hexagonal Ag1 Au1 La2 Si2 [P-6m2]
functional: r2SCAN
cell volume V (Z = 1): 141.0 Å³

monoclinic Ag6 In2 Ni3 [C2/m]
functional: PBEsol
cell volume V: 341.2 Å³
number of atoms in the cell: 22

monoclinic Co2 Ni3 Pt4 [C2/m]
functional: PET-OMat-S (machine-learned potential)
cell volume V (18 atoms): 237.9 Å³
volume per atom: 13.22 Å³

orthorhombic Cd1 Ge1 Na2 O4 [Pmn2_1]
functional: HSE06
cell volume V: 232.6 Å³
number of atoms in the cell: 16

HoBi2O4Cl [P4/mmm]
functional: Hartree-Fock
cell volume V (Z = 1): 140.1 Å³
volume per atom: 17.51 Å³

monoclinic Ag1 Ca2 Ga1 Te4 [P2_1/m]
functional: r2SCAN+rVV10
cell volume V (16 atoms): 497.0 Å³
volume per atom: 31.06 Å³

orthorhombic Al6 Hf1 Zr1 [Cmcm]
functional: r2SCAN
cell volume V: 544.1 Å³
number of formula units Z: 4

Sr2LaPt2 [R-3]
functional: r2SCAN
cell volume V (hexagonal axes, 45 atoms): 1321 Å³

rhombohedral Er1 K1 O2 [R-3m]
functional: HSE06
cell volume V (hexagonal axes): 187.6 Å³
number of atoms in the cell: 12

tetragonal Ag1 O4 V1 Zn1 [I-4]
functional: PET-OMat-S (machine-learned potential)
cell volume V: 222.7 Å³
number of formula units Z: 2

Na2Mg2NiGa4Al18Ti2O41 [Cm]
functional: r2SCAN
cell volume V (140 atoms): 1406 Å³

monoclinic ordered Ta0.5Nb0.5WO4 [Pm]
functional: PBEsol
cell volume V: 135.6 Å³
number of atoms in the cell: 12

SrRhSi6 [P4/mmm]
functional: WC
cell volume V: 137.1 Å³
number of atoms in the cell: 8
volume per atom: 17.14 Å³

rhombohedral Ba3 Lu4 O9 [R3]
functional: r2SCAN+rVV10
cell volume V (hexagonal axes, 48 atoms): 766.1 Å³

monoclinic C3 Mo2 Ti2 [C2/m]
functional: SG4
cell volume V (Z = 2): 154.9 Å³

Ag3PtSbTe4 [P63/mmc]
functional: r2SCAN+rVV10
cell volume V (Z = 2): 470.2 Å³
volume per atom: 26.12 Å³